First-principles data

TiV7 (R-3m, no. 166); DFT-PBEsol; volume of the unit cell (hexagonal axes, 48 atoms): 640.3 Å³; volume per atom: 13.34 Å³
SrCaPt8B2 (P6/mmm); DFT-r2SCAN; volume of the unit cell (12 atoms): 197.3 Å³
IrNbSi (Pnma, no. 62); PET-OMat-S (machine-learned potential); unit cell volume: 180.9 Å³; number of formula units Z: 4
jadarite (B3HLiNaO8Si); rVV10; unit cell volume: 598.8 Å³; number of atoms in the cell: 60; volume per atom: 9.980 Å³
AlBa2MgZn (Cm, no. 8); SOGGA; unit cell volume: 301.4 Å³; number of formula units Z: 2; volume per atom: 30.14 Å³
NaCl-type mercury telluride; r2SCAN+rVV10; unit cell volume (8 atoms): 220.9 Å³
LiBiZr2O6 (P4/mmm); SevenNet-0+D3(BJ) (machine-learned potential); conventional cell volume (Z = 1): 140.3 Å³
Bi2STe2 (Cm); r2SCAN+D3(BJ); conventional cell volume: 643.9 Å³; number of atoms in the cell: 20
Pb2SSe (C2/m, no. 12); DFT-PBEsol; unit cell volume: 862.0 Å³; number of formula units Z: 8
PtRh3 (I4/mmm, no. 139); DFT-r2SCAN; unit-cell volume (8 atoms): 112.8 Å³; volume per atom: 14.10 Å³
ordered Ga0.2Al0.8As (R3m, no. 160); DFT-r2SCAN; unit-cell volume (hexagonal axes): 685.5 Å³; number of atoms in the cell: 30
FeMoO4 (iron(II) molybdate) (P-1, no. 2); r2SCAN+U+rVV10; unit cell volume (24 atoms): 324.0 Å³
Ta5NbC6 (Pmmm); PET-MAD-S 1.6 (machine-learned potential); unit-cell volume (12 atoms): 133.5 Å³; volume per atom: 11.13 Å³
fcc palladium; GFN1-xTB (tight binding); unit-cell volume: 63.32 Å³; number of atoms in the cell: 4
GaZr2 (P63/mmc, no. 194); GAM; cell volume: 121.6 Å³; number of atoms in the cell: 6; volume per atom: 20.26 Å³
HK3Te (Pm-3m, no. 221); DFT-PBEsol; cell volume: 145.9 Å³; number of atoms in the cell: 5
Au8Ga4LiMgZn2 (I4/mmm, no. 139); DFT-PBEsol; cell volume: 513.9 Å³; number of formula units Z: 2
LaSCl (Pnma); DFT-PBE; conventional cell volume: 290.6 Å³; number of formula units Z: 4
Pb5Se7SnZn (R3m, no. 160); BEEF-vdW; cell volume (hexagonal axes, Z = 3): 1244 Å³; volume per atom: 29.62 Å³
CuLa3S7Sn (P63, no. 173); DFT-r2SCAN; unit-cell volume: 567.8 Å³; number of formula units Z: 2; volume per atom: 23.66 Å³
Mg3Pt6CoNi2 (C2/m); DFT-PBEsol; volume of the conventional unit cell (Z = 2): 333.8 Å³
As5In6P (R3, no. 146); GFN1-xTB (tight binding); unit cell volume (hexagonal axes): 999.4 Å³; number of atoms in the cell: 36
CaC2O2N2 (calcium cyanate) (R3c, no. 161); DFT-HSE06; cell volume V (hexagonal axes, 126 atoms): 1409 Å³
BaHgZn2 (R3m); DFT-HSE06; unit-cell volume (hexagonal axes): 330.3 Å³; number of formula units Z: 3; volume per atom: 27.53 Å³
BaClLuO6 (P312, no. 149); DFT-PBEsol; volume of the conventional unit cell: 130.6 Å³; number of formula units Z: 1
NaBiTi2O6 (sodium bismuth titanate) (C2/m, no. 12); MACE-MPA-0 (machine-learned potential); cell volume: 318.8 Å³; number of atoms in the cell: 20
Mn5O8 (C2/m, no. 12); PBE0; unit-cell volume: 270.9 Å³; number of formula units Z: 2
In3GaSe3S (Cm); SevenNet-l3i5+D3(BJ) (machine-learned potential); unit cell volume (16 atoms): 443.9 Å³
Ca2InO6Ru (C2/m, no. 12); DFT-r2SCAN; volume of the unit cell: 245.8 Å³; number of atoms in the cell: 20
Co3FeMnPd3 (R-3m, no. 166); DFT-PBEsol; unit cell volume (hexagonal axes): 303.2 Å³; number of formula units Z: 3
As3B4N (Amm2, no. 38); DFT-r2SCAN; volume of the conventional unit cell (Z = 2): 187.5 Å³
Mg2PdIn (F-43m); WC; unit cell volume (16 atoms): 293.1 Å³; volume per atom: 18.32 Å³